Computed values

HSE06, as a correction to r²SCAN+rVV10 predicts that the (010) surface of BaZnTe2O7 (Ama2) has a surface HSE06 ionization potential of 5.82 eV and an E_vac − E_CBM (HSE06, most stable face) of 2.03 eV.

DFT (PBEsol) gives Mg4NiRhPd2Sb4 (I222) (on the lattice of Mg4NiRhCo2Sb4) a mean density of states in a window of roughly ±0.4 eV centred on E_F of 0.479 states/eV per atom.

DFT (r2SCAN) gives tetragonal Pb4 Tl3 (I4/mmm, tetragonal) a mean atoms-in-molecules (AIM) charge on Tl of 0.01 e and a mean atoms-in-molecules (AIM) charge on Pb of -0.01 e.

PET-OMat-S (machine-learned potential) gives monoclinic Al2 In1 N4 Sc1 (C2/m, monoclinic) (+1.6% biaxial strain parallel to (100)) an orientation-averaged phonon thermal conductivity at 300 K of 7.115 W m-1 K-1 and an average lattice thermal conductivity of the isotopically pure crystal at 300 K of 7.118 W m-1 K-1.

DFT (r2SCAN) gives monoclinic Na1 O7 Sc1 V2 (C2, monoclinic) a modulus of the scandium nuclear quadrupole coupling e²Qq/h of 7.15 MHz, a highest Sc NQR frequency of 1.41 MHz, an electric field gradient V_zz at V of 3.65 ×10²¹ V/m², an asymmetry parameter of the electric field gradient at V of 0.55, a modulus of the vanadium nuclear quadrupole coupling e²Qq/h of 4.59 MHz and a highest V NQR frequency of 0.953 MHz.

DFT (r2SCAN) gives tetragonal Bi2 Ca1 Cr2 (I4/mmm, tetragonal) a net magnetization of 0.06 Bohr magnetons per atom.

r²SCAN + spin-orbit coupling gives electron carriers in tetragonal potassium azide (I4/mcm, tetragonal) a maximum power factor divided by relaxation time at 300 K with a Seebeck coefficient magnitude of at least 100 μV/K of 5.6 ×10¹⁰ W/(m K² s).

r²SCAN+U gives RaMnO3 (P63/mmc) a formation energy relative to the convex hull of 0.0 meV/atom, a ρ of 7.54 g cm⁻³ and a spin-orbit-corrected formation energy per atom of -2.485 eV per atom.

PBEsol+DMFT predicts that rhombohedral Al3 Fe1 Ti1 Zr1 (R3m, rhombohedral) has a largest long-lived d-shell local moment in the paramagnetic state of 1.096 μ_B, a maximum equal-time d-shell moment of 2.017 μ_B and a QP mass enhancement of 1.612.

r²SCAN+rVV10 gives rhombohedral La1 Sb1 Te1 Y1 (R3m, rhombohedral) a La 5d orbital occupancy per atom of 2.1, a La 4f orbital occupancy per atom of 0.2, a La 4f-band center vs. E_F (occupied states) of -2.07 eV, an Y 4d orbital occupancy per atom of 2.0, a Sb 5s orbital occupancy per atom of 1.5 and a Sb 5s-band center vs. E_F (occupied states) of -9.63 eV.

DFT (r2SCAN) predicts that Hf2Cu2Ga (P4/mbm) has a Hf 5d orbital occupancy per atom of 3.1, a Hf 5d-band center vs. E_F (occupied states) of -2.16 eV, a Cu 3d orbital occupancy per atom of 9.6, a Cu 3d-band center vs. E_F (occupied states) of -3.71 eV, a Ga 4s orbital occupancy per atom of 1.2 and a Ga 4s-band center vs. E_F (occupied states) of -6.94 eV.

DFT (r2SCAN) gives orthorhombic Hf4 In1 Zr3 (Immm, orthorhombic) (remark: metallic, and in good metals electrons carry most of the heat) a bulk/shear modulus ratio of 2.26, a longitudinal acoustic velocity of 4.01 km/s, a sound velocity v_T (shear mode) of 2.11 km/s, a Debye sound velocity v_D of 2.36 km/s, a Debye characteristic temperature of 249 K and a κ_L,min of 0.57 W m-1 K-1.